r2SCAN gives CaPd2Sb [R-3m] a quadrupole coupling size (Pd) of 145 MHz, a highest NQR line (Pd) of 43.6 MHz, a field gradient Vzz (Sb) of 2.38 ×10²¹ V/m², a field gradient's asymmetry (Sb) of 0.00, a quadrupole coupling size (Sb) of 31.3 MHz and a highest NQR line (Sb) of 9.39 MHz.
r2SCAN+rVV10 predicts that Tl3Zn2Cl2F5 [I4/mmm] has a quadrupole coupling size (Cl) of 14.9 MHz and a highest NQR line (Cl) of 7.45 MHz.
r2SCAN gives NaBa3PdO6 [R-3c] a quadrupole coupling size (Ba) of 67.6 MHz, a highest NQR line (Ba) of 36.8 MHz, a field gradient Vzz (O) of 11.3 ×10²¹ V/m², a field gradient's asymmetry (O) of 0.19, a quadrupole coupling size (O) of 7.01 MHz and a highest NQR line (O) of 2.09 MHz.
r2SCAN gives KZnP3O9 [R3] a quadrupole coupling size (Zn) of 1.20 MHz, a highest NQR line (Zn) of 0.359 MHz, a field gradient Vzz (P) of -8.12 ×10²¹ V/m² and a field gradient's asymmetry (P) of 0.46.
r2SCAN gives CaLa2Ag3 [P4/mmm] a quadrupole coupling size (La) of 19.0 MHz and a highest NQR line (La) of 4.07 MHz.
r2SCAN+rVV10 gives GaTiSe3 [Pnma] a quadrupole coupling size (Ti) of 18.9 MHz and a highest NQR line (Ti) of 3.91 MHz.
r2SCAN gives Ba3GaSb2O9 [P-3m1] a quadrupole coupling size (Sb) of 3.29 MHz and a highest NQR line (Sb) of 0.987 MHz.
r2SCAN+rVV10 predicts that CsBeScTe3 [Cmcm] has a quadrupole coupling size (Be) of 0.228 MHz, a highest NQR line (Be) of 0.130 MHz, a field gradient Vzz (Sc) of 1.65 ×10²¹ V/m², a field gradient's asymmetry (Sc) of 0.47, a quadrupole coupling size (Sc) of 8.80 MHz and a highest NQR line (Sc) of 1.84 MHz.
r2SCAN+rVV10 gives C10H18N2NiO8 [P2_1/c] a quadrupole coupling size (Ni) of 9.14 MHz and a highest NQR line (Ni) of 4.58 MHz.
r2SCAN gives GdZnGa [P63/mmc] a quadrupole coupling size (Zn) of 19.9 MHz, a highest NQR line (Zn) of 5.97 MHz, a field gradient Vzz (Ga) of 5.21 ×10²¹ V/m², a field gradient's asymmetry (Ga) of 0.00, a quadrupole coupling size (Ga) of 21.5 MHz and a highest NQR line (Ga) of 10.8 MHz.
r2SCAN+rVV10 gives K2ReI2Br4 [C2/m] a quadrupole coupling size (Re) of 197 MHz, a highest NQR line (Re) of 59.2 MHz, a field gradient Vzz (I) of 48.1 ×10²¹ V/m², a field gradient's asymmetry (I) of 0.01, a quadrupole coupling size (I) of 801 MHz and a highest NQR line (I) of 240 MHz.
r2SCAN predicts that Ta2VMn3 [P63/mmc] has a quadrupole coupling size (V) of 3.16 MHz, a highest NQR line (V) of 0.674 MHz, a field gradient Vzz (Mn) of 1.62 ×10²¹ V/m², a field gradient's asymmetry (Mn) of 0.25, a quadrupole coupling size (Mn) of 12.9 MHz and a highest NQR line (Mn) of 3.82 MHz.
r2SCAN predicts that RbAs4F13 [I-4] has a quadrupole coupling size (As) of 203 MHz and a highest NQR line (As) of 101 MHz.
r2SCAN predicts that ZrCuSi2 [I4/mmm] has a quadrupole coupling size (Cu) of 8.17 MHz and a highest NQR line (Cu) of 4.09 MHz.
r2SCAN gives Co5ZnGe3 [P6_3/mcm] a quadrupole coupling size (Ge) of 27.7 MHz and a highest NQR line (Ge) of 4.60 MHz.
r2SCAN predicts that Sc4Ni2InGe4 [C2/m] has a quadrupole coupling size (In) of 82.1 MHz and a highest NQR line (In) of 12.6 MHz.
r2SCAN predicts that antiperovskite Mn3IrN [Pm-3m] has a quadrupole coupling size (N) of 0.061 MHz and a highest NQR line (N) of 0.046 MHz.
r2SCAN gives Er2Ni2In [P4/mbm] a quadrupole coupling size (In) of 184 MHz and a highest NQR line (In) of 30.7 MHz.
r2SCAN gives Na2CrV2Se6 [C2/m] a quadrupole coupling size (Cr) of 9.23 MHz, a highest NQR line (Cr) of 4.65 MHz, a field gradient Vzz (V) of -2.87 ×10²¹ V/m², a field gradient's asymmetry (V) of 0.92, a quadrupole coupling size (V) of 3.61 MHz and a highest NQR line (V) of 0.704 MHz.
r2SCAN gives Ca2Pd3Bi [R-3m] a quadrupole coupling size (Pd) of 125 MHz, a highest NQR line (Pd) of 37.4 MHz, a field gradient Vzz (Bi) of 20.5 ×10²¹ V/m², a field gradient's asymmetry (Bi) of 0.00, a quadrupole coupling size (Bi) of 209 MHz and a highest NQR line (Bi) of 34.8 MHz.
r2SCAN gives SrScPO [Pmc2_1] a quadrupole coupling size (Sc) of 24.9 MHz, a highest NQR line (Sc) of 4.78 MHz, a field gradient Vzz (P) of 1.17 ×10²¹ V/m², a field gradient's asymmetry (P) of 0.33, a field gradient Vzz (O) of 0.82 ×10²¹ V/m² and a field gradient's asymmetry (O) of 0.61.
r2SCAN+U gives Ba4CrSn3O12 [Im-3m] a quadrupole coupling size (Cr) of 31.6 MHz, a highest NQR line (Cr) of 15.8 MHz, a field gradient Vzz (Sn) of 3.77 ×10²¹ V/m² and a field gradient's asymmetry (Sn) of 0.04.
r2SCAN+U+rVV10 predicts that CoAl2Br8 [C2/m] has a quadrupole coupling size (Al) of 5.02 MHz and a highest NQR line (Al) of 1.42 MHz.
r2SCAN predicts that Ca2Co2RhIr2B4 [Fmmm] has a quadrupole coupling size (Co) of 25.4 MHz, a highest NQR line (Co) of 5.18 MHz, a field gradient Vzz (Rh) of 8.87 ×10²¹ V/m², a field gradient Vzz (B) of 0.95 ×10²¹ V/m² and a field gradient's asymmetry (B) of 0.30.
r2SCAN gives LaRuPO [P4/nmm] a quadrupole coupling size (O) of 0.502 MHz and a highest NQR line (O) of 0.150 MHz.
r2SCAN gives Rb2K2RhO4 [C2/m] a quadrupole coupling size (O) of 4.60 MHz and a highest NQR line (O) of 1.38 MHz.
r2SCAN+rVV10 predicts that C20H24N2O6S2 [P-1] has a quadrupole coupling size (S) of 10.0 MHz and a highest NQR line (S) of 5.09 MHz.
r2SCAN+rVV10 gives Cs2RbPb2Cl7 [I4/mmm] a quadrupole coupling size (Rb) of 2.24 MHz, a highest NQR line (Rb) of 1.12 MHz, a field gradient Vzz (Pb) of -4.39 ×10²¹ V/m² and a field gradient's asymmetry (Pb) of 0.00.